DFT results

Formula & Symmetry & Method & Result \\
\hline
Cu$_5$PdS$_4$ & Pmmn, No. 59 & r²SCAN & ρλ along the worst axis 24.9 ×10⁻¹⁶ Ω m² \\
ordered Ba$_{0.5}$Ca$_{2.5}$Mg & Immm, No. 71 & r²SCAN & ρλ along the worst axis 47.2 ×10⁻¹⁶ Ω m² \\
Pd$_4$AlGe & Pmc2$_1$, No. 26 & r²SCAN & ρλ along the worst axis 38.5 ×10⁻¹⁶ Ω m² \\
Eu$_2$AuGe$_3$ & Fmmm, No. 69 & r²SCAN & ρλ along the worst axis 71.5 ×10⁻¹⁶ Ω m²; current spin polarization 21 % \\
Ca$_2$Pd$_3$GaGe$_4$ & P-4m2, No. 115 & r²SCAN & ρλ along the worst axis 22.4 ×10⁻¹⁶ Ω m² \\
HfTiZn & I4mm, No. 107 & r²SCAN & ρλ along the worst axis 18.9 ×10⁻¹⁶ Ω m² \\
SrCu & Pnma, No. 62 & r²SCAN & ρλ along the worst axis 26.5 ×10⁻¹⁶ Ω m² \\
Sr$_2$Ag$_3$Zn$_4$Sn & P-4m2, No. 115 & r²SCAN & ρλ along the worst axis 48.2 ×10⁻¹⁶ Ω m² \\
ZnIn$_2$Sn & P4/mmm, No. 123 & r²SCAN & ρλ along the worst axis 8.00 ×10⁻¹⁶ Ω m² \\
ZrV$_6$Ga$_6$ & Immm, No. 71 & r²SCAN & ρλ along the worst axis 30.2 ×10⁻¹⁶ Ω m²; current spin polarization -4 % \\
orthorhombic Pd$_2$Sn & - & r²SCAN & ρλ along the worst axis 18.2 ×10⁻¹⁶ Ω m² \\
Sr2Rh2Zn15 & R-3m & r²SCAN & ρλ along the worst axis 21.0 ×10⁻¹⁶ Ω m² \\